DFT results

Within PET-OMat-S+D3(BJ) (machine-learned potential), GaInSe2 (No. 164) is found to have a cell volume V of 216.0 Å³, a number of formula units Z of 2 and a volume per atom of 26.99 Å³.
Cu4HF3 (No. 221) was studied in PET-MAD-S 1.6 (machine-learned potential), where its unit cell volume equals 85.14 Å³ and its number of atoms in the cell equals 8.